Calculated properties

At the r2SCAN level, monoclinic Sc₂AsSe [#12] shows an atomic volume of 20.5 Å^3/atom.

According to r2SCAN, monoclinic Cs₂Rb₂PtO₄ [#12] has an EFG tensor eigenvalue Vzz for Cs of 15.4 ×10²¹ V/m², an asymmetry parameter of the electric field gradient at Cs of 0.67, a Cs NQCC (absolute value) of 1.27 MHz, a highest NQR transition frequency for Cs of 0.260 MHz, an EFG tensor eigenvalue Vzz for Rb of 7.91 ×10²¹ V/m² and an asymmetry parameter of the electric field gradient at Rb of 0.80.

According to r2SCAN+U, monoclinic Al₂VO₄ [#12] has a magnetic moment per atom of 0.00 Bohr magnetons per atom.

At the HSE06 level, tetragonal TaPt₂Ni [#139] (remark: without LO-TO splitting) shows a highest optical phonon frequency at Γ of 206 1/cm.

According to r2SCAN, rhombohedral Ge₄SSeTe₂ [#160] (under 3 GPa pressure) has a lattice parameter a of 3.983 Å, a c of 40.52 Å, a theoretical density of 5.877 g cm⁻³, an average nearest-neighbour interatomic distance of 2.688 Å, a smallest first-neighbour distance of germanium of 2.572 Å and a longest Ge bond length in the first coordination shell of 3.122 Å.

At the r2SCAN level, hexagonal Mn₂V₃O₈ [#186] shows a theoretical density of 4.72 g cm⁻³, a decomposition energy ΔEd (compound minus competing phases) of 31 meV per atom and a cohesive energy (E_coh) of 5.76 eV per atom.

According to r2SCAN + spin-orbit coupling, monoclinic Pb₃GeBr₆Cl₂ [#12] has a spin splitting of the valence band of 0.00 meV, a spin-splitting coefficient αVB of 0.00 eV Å, a CB spin splitting of 0.00 meV and a CB spin-splitting coefficient α of 0.00 eV Å.

At the r2SCAN+rVV10 level, a P3̄m1 titanium ditelluride (0001)/F4̄3m aluminum arsenide (110) junction (remark: this method failed a lab check: work of separation) shows a work of separation (WoS) of 0.251 J/m2.

According to r2SCAN+rVV10, triclinic C₁₆H₃₈I₂N₄O₂ [#2] has a mh* along [101̄] of 1.6 m0.

At the r2SCAN+rVV10 level, monoclinic Ba₄PdBi₂Sb₂ [#12] shows an electron band mass of 0.79 m0.

According to PBEsol+DMFT, Hf(Mn) in full-Heusler Co₂MnGa (25% Hf doping) has a highest long-lived on-site d-electron moment in the paramagnetic (PM) phase of 3.363 μB and a largest instantaneous d-electron local moment of 3.561 μB.

At the RPA@r2SCAN level, rhombohedral Ti₂InC [#160] shows a ΔEf of -0.70 eV per atom.

At the r2SCAN level, the (101) surface plane of monoclinic LiCaAlN₂ [#10] shows a surface formation energy of 0.99 J/m2.

At the r2SCAN level, orthorhombic VSnSb [#70] shows an EFG tensor eigenvalue Vzz for V of -2.91 ×10²¹ V/m², an asymmetry parameter of the electric field gradient at V of 0.05, a V NQCC (absolute value) of 3.66 MHz, a highest NQR transition frequency for V of 0.784 MHz, an EFG tensor eigenvalue Vzz for Sn of -14.5 ×10²¹ V/m² and an asymmetry parameter of the electric field gradient at Sn of 0.43.

At the r2SCAN level, orthorhombic MgRh₄Ga₃ [#47] shows a L* (CIELAB colour) of 76, an a* of 0.00, a color parameter b* of 0.00 and a C*ab of 0.00.

At the r2SCAN+rVV10 level, an Im3̄m iron(110)/Fd3̄m magnesium aluminate (110) junction (remark: this method failed a lab check: work of separation) shows a work of separation (WoS) of 1.61 J/m2.

According to r2SCAN, orthorhombic YOF [#61] (for T = 600 K) has a frequency at 50% cumulative lattice thermal conductivity of 75 1/cm and a frequency at 90% cumulative lattice thermal conductivity of 249 1/cm.

At the LDA level, the (100) surface plane of tetragonal Cs₂PbCl₂Br₂ [#139] (8.4 Å thick film) shows a CBM depth below vacuum of 2.80 eV.

At the r2SCAN level, Hf6Fe16Si7 [Fm-3m] shows a density of states at the Fermi level with spin-orbit coupling of 0.69 per eV per atom and an E_coh (SOC) of 5.31 eV per atom.

According to HSE06, Mg2ZrCu4Ge [P4/mmm] has a lowest zone-centre optic mode frequency (negative when imaginary) of 70.22 1/cm.

According to r2SCAN, Mg2Ir2Al [Immm] has a spectral extent of optical hyperbolicity of 0.00 eV and a mean interband ε″ (800–2500 nm) of 24.

According to r2SCAN, tetragonal Zr₂Cu₂Au [#127] has a 4d-projected electron count per Zr site in the occupied bands of 3.2, an EF-referenced center of mass of the occupied Zr 4d partial DOS of -2.17 eV, a 3d-projected electron count per Cu site in the occupied bands of 9.6, an EF-referenced center of mass of the occupied Cu 3d partial DOS of -3.66 eV, a 5d-projected electron count per Au site in the occupied bands of 9.6 and an EF-referenced center of mass of the occupied Au 5d partial DOS of -5.00 eV.

At the r2SCAN+rVV10 level, a Fm3̄m gold(111)/Fm3̄m sodium telluride (111) junction (remark: this method failed a lab check: work of separation) shows a work of separation (WoS) of 0.632 J/m2.

At the r2SCAN level, hexagonal KBaHg₆ [#187] shows a DOS at EF of 0.51 per eV per atom.

According to r2SCAN, α-cristobalite GeO₂ has a highest linear electro-optical (Pockels) coefficient of 0.28 pm/V, a maximum n³r of 1.31 pm/V and a largest n³r divided by the dielectric constant along the field of 0.23 pm/V.

At the r2SCAN level, monoclinic Gd₂MoO₆ [#15] shows a bulk modulus of 119 GPa.

At the HSE06 level, N hopping between interstitial positions in corundum Al₂O₃ (charge state -3) (remark: this method missed its lab check) shows a three-dimensional diffusion barrier of 2.43 eV.

According to r2SCAN+rVV10, cubic Rb₃NbSe₄ [#217] has an electron effective mass for density of states calculations of 1.7 m0, an effective density of states for electrons at T = 300 K of 5.3e+19 per cm³, a splitting between the lowest and second-lowest conduction bands of 0.00 eV, an effective mass of holes of 1.5 m0, a valence-band density-of-states effective mass of 3.0 m0 and an effective density of states in the valence band at 300 K of 1.3e+20 per cm³.

According to r2SCAN+rVV10, trigonal HgHfS₂ [#156] has an average QTAIM charge of Hg of 0.05 e, an average QTAIM charge of Hf of 2.21 e and an average QTAIM charge of S of -1.13 e.

According to r2SCAN, tetragonal Sr₅Pt₂In [#140] has a bulk modulus of 34 GPa.

At the r2SCAN and r2SCAN+rVV10 level, HgTe [P3221] shows a highest linear electro-optical (Pockels) coefficient of 4.11 pm/V, a maximum n³r of 218 pm/V and a largest n³r divided by the dielectric constant along the field of 7.69 pm/V.

At the r2SCAN+rVV10 level, platinum(001) bonded to K-terminated potassium magnesium fluoride (001) shows an equilibrium interface separation deq of 2.90 Å.